crystal & space group & method & remark & result \\
\hline
scandium molybdenum germanide (ScMoGe) & Pnma & r²SCAN & - & cell volume 209.6 Å³; number of atoms in the cell 12 \\
intermetallic PuAu3 & Cmcm & r²SCAN & - & cell volume (Z = 4) 338.9 Å³ \\
barium neptunium chloride (BaNpCl6) & R-3 & r2SCAN+rVV10 & - & cell volume (hexagonal axes) 763.4 Å³; number of atoms in the cell 24 \\
ordered Sn0.4Si0.3Ge0.3 & Cm & r²SCAN & - & cell volume (20 atoms) 526.4 Å³ \\
lanthanum gallium molybdenum oxide (LaGaMoO6) & Pna21 & r²SCAN & - & cell volume 440.3 Å³; number of atoms in the cell 36 \\
Cu2Sn3 & R-3c & LDA & - & cell volume (hexagonal axes, 30 atoms) 604.1 Å³ \\
potassium nickel fluoride (K2Ni3F12) & R-3m & r2SCAN+U & - & cell volume (hexagonal axes) 699.2 Å³; number of formula units Z 3; volume per atom 13.71 Å³ \\
CdO & F-43m & MACE-MPA-0+D3(BJ) (machine-learned potential) & - & cell volume (8 atoms) 133.4 Å³; volume per atom 16.68 Å³ \\
lithium indium sulfide (Li5InS4) & I222 & r²SCAN & - & cell volume (Z = 2) 392.6 Å³ \\
KBrF4 (potassium tetrafluorobromate) & I4/mcm & r2SCAN+U & - & cell volume (24 atoms) 421.0 Å³ \\
C15 Zn2Zr & Fd-3m & GGA-PBE & - & cell volume (24 atoms) 404.4 Å³ \\
magnesium manganese tin fluoride (MgMnSnF6) & P312 & r2SCAN+U & - & cell volume 128.5 Å³; number of formula units Z 1 \\
intermetallic Mn3Co3Sn2 & P4mm & GGA-PBEsol & not the ground state & cell volume (Z = 1) 105.1 Å³ \\
intermetallic Sc3Ni2Zn & P4/mmm & MACE-MPA-0 (machine-learned potential) & - & cell volume 101.0 Å³; number of atoms in the cell 6 \\
gadolinium zirconate pyrochlore & - & r²SCAN & - & cell volume 1182 Å³; number of formula units Z 8; volume per atom 13.43 Å³ \\
Ti2NiAl3 & Cmmm & r²SCAN & - & cell volume 175.8 Å³; number of atoms in the cell 12 \\
BaMg2Pb2 & P4/nmm & GGA-PBEsol & - & cell volume (Z = 2) 297.6 Å³; volume per atom 29.76 Å³ \\
intermetallic PdAuSn4 & P4/mmm & mBEEF & - & cell volume (Z = 1) 140.5 Å³; volume per atom 23.42 Å³ \\
lanthanum iodide (La2I5) & P21/m & MACE-MPA-0 (machine-learned potential) & doubtful: it relaxed to a cell whose proportions differ from the given one's by over 8% & cell volume (14 atoms) 637.4 Å³; volume per atom 45.53 Å³ \\
BaSrSb2O4Cl2 & Amm2 & HSE06 & - & cell volume 401.9 Å³; number of formula units Z 2 \\
La4AlInO & I4mm & SevenNet-0 (machine-learned potential) & - & cell volume (14 atoms) 418.0 Å³; volume per atom 29.85 Å³ \\
MoGeSi & I4mm & GGA-PBE & - & cell volume (Z = 2) 86.82 Å³ \\
Hf2S2Se4Ta & P3m1 & rVV10 & - & cell volume (9 atoms) 213.6 Å³; volume per atom 23.73 Å³ \\
lithium rhodium hydride (Li10Rh2H7) & P3m1 & r²SCAN & - & cell volume (19 atoms) 177.3 Å³ \\
FORb3 & C2/c & r2SCAN+rVV10 & - & cell volume (Z = 8) 1138 Å³ \\
copper indium antimonide (Cu2In2Sb) & P-3m1 & r2SCAN+rVV10 & - & cell volume 102.0 Å³; number of atoms in the cell 5 \\
S2SeZn3 & R3m & r2SCAN+SOC & - & cell volume (hexagonal axes, Z = 3) 370.9 Å³; volume per atom 20.61 Å³ \\
Ga2N5Sb3 & I-4m2 & SevenNet-l3i5 (machine-learned potential) & - & cell volume 313.8 Å³; number of atoms in the cell 20 \\
strontium zinc aluminum germanide (SrZn2AlGe) & Fmm2 & HSEsol & - & cell volume (Z = 4) 400.0 Å³ \\
potassium copper aluminum selenide (KCuAl2Se4) & I-4 & LC-ωPBE & - & cell volume 396.4 Å³; number of formula units Z 2 \\
CsO4Sb2Tl & P-1 & r2SCAN+rVV10 & - & cell volume (16 atoms) 348.5 Å³ \\
Pd5NiTe6 & P-3m1 & GGA-PBE & - & cell volume (Z = 1) 257.6 Å³ \\